| Formula | Method | Minimum interfacial distance [Å] | Interface dipole [eV] |
|---|---|---|---|
| Zr5Al3C(10-10) [P6_3/mcm]/AlInN2(100) [Pmc2_1] [wurtzite (11-20)] junction | r²SCAN+rVV10 | 1.82 | 0.40 |